First-principles data

hexagonal Nb4 S8 Zn1 (space group P6_3mc) by r²SCAN => unit cell volume (26 atoms) 526.0 Å³
triclinic As2 Ba2 O9 Te1 (space group P-1) by r²SCAN => unit cell volume 463.7 Å³, number of formula units Z 2, volume per atom 16.56 Å³
trigonal S1 Se7 Ta4 Te1 (space group P3m1) by r2SCAN+D4 => unit cell volume 350.6 Å³, number of atoms in the cell 13
HfTi2NbN4 (space group P3m1) by LDA => unit cell volume 79.42 Å³, number of atoms in the cell 8
orthorhombic Mo1 Si2 Ta3 (space group Fmm2) by r²SCAN => unit cell volume 375.2 Å³, number of atoms in the cell 24, volume per atom 15.63 Å³
cubic nickelous oxide by r²SCAN (remark: doubtful) => unit cell volume (Z = 4) 69.60 Å³, volume per atom 8.700 Å³
YSe3 (space group Cmcm) by r2SCAN+rVV10 => unit cell volume 369.1 Å³, number of atoms in the cell 16
Ca2NCl (space group P-3m1) by SevenNet-0 (machine-learned potential) => unit cell volume (Z = 1) 79.05 Å³
tetragonal Co1 Ni4 Pd2 Pt1 (space group P4/mmm) by r²SCAN => unit cell volume (8 atoms) 99.66 Å³
LaOs2Ge2 (space group I4/mmm) by PBEsol => unit cell volume 184.2 Å³, number of atoms in the cell 10
monoclinic Hf1 Pt1 S2 Te2 (space group Pm) by rev-vdW-DF2 => unit cell volume 144.1 Å³, number of formula units Z 1
rhombohedral As1 Ge2 Se1 (space group R-3m) by PBEsol => unit cell volume (hexagonal axes) 240.2 Å³, number of formula units Z 3, volume per atom 20.02 Å³
CsAuF6 (space group R-3m) by PBEsol => unit cell volume (hexagonal axes, 24 atoms) 450.3 Å³
PdNiPtSi2 (space group Pmc21) by r²SCAN => unit cell volume 132.4 Å³, number of atoms in the cell 10, volume per atom 13.24 Å³
orthorhombic Cs2 Cu2 Hg1 S2 Se1 (space group Pmma) by r2SCAN+rVV10 => unit cell volume (Z = 2) 560.0 Å³
rhombohedral Hf1 Ni1 O3 (space group R-3) by r2SCAN+U => unit cell volume (hexagonal axes, 30 atoms) 339.3 Å³
tetragonal Al1 Co1 Pt1 Ti1 (space group P4mm) by SevenNet-l3i5 (machine-learned potential) => unit cell volume 55.76 Å³, number of formula units Z 1, volume per atom 13.94 Å³
monoclinic Ge4 Mo2 Si2 Ti1 (space group C2) by PET-OMat-S (machine-learned potential) => unit cell volume (18 atoms) 268.8 Å³
tetragonal WSi2 (space group I4/mmm) by PBE => unit cell volume 82.25 Å³, number of formula units Z 2
tetragonal Ba5 Pt2 Sn1 (space group I4/mcm) by HSE06 => unit cell volume (32 atoms) 1198 Å³
tetragonal Ni1 O6 Sr2 Te1 (space group I4/m) by PBEsol (remark: not the ground state) => unit cell volume 244.6 Å³, number of atoms in the cell 20
triclinic Al1 O1 P1 Se2 Te1 (space group P1) by MACE-MPA-0 (machine-learned potential) => unit cell volume 161.6 Å³, number of formula units Z 1
orthorhombic Mg1 Se2 Zn1 (space group Pmn2_1) by r²SCAN => unit cell volume (8 atoms) 195.8 Å³
orthorhombic Cu1 O4 Pd3 (space group Fmmm) by r2SCAN+U => unit cell volume (Z = 4) 386.2 Å³